Q: What does r2SCAN meta-GGA give for Au1 Ge1 La1 (P6₃mc) (-0.75% biaxial strain in the (0001) plane)?
A: The total energy per atom referenced to zero strain is 1.414 meV atom⁻¹ and the average in-plane stress (tensile positive) is -1.091 GPa.

Task: estimate the r2SCAN meta-GGA result for Ca1 H6 Rb1 Rh1 (F4̄3m).
Answer: atomic volume 13 A^3/atom